Q: What does PBEsol+D3(BJ) give for B2PAs [I-42d]?
A: The volume is 12 Å^3/atom.